First-principles data

1. GaVO$_{4}$ (gallium vanadate) (C2/m, no. 12), mobile electrons: HSE06+SOC thermoelectric power at 300 K and a carrier density of 1e+18 cm⁻³ -790 μV K⁻¹, thermoelectric power at 300 K and a carrier density of 1e+19 cm⁻³ -592 μV K⁻¹, thermoelectric power at 300 K and a carrier density of 1e+20 cm⁻³ -394 μV K⁻¹, thermoelectric power at 300 K and a carrier density of 1e+21 cm⁻³ -199 μV K⁻¹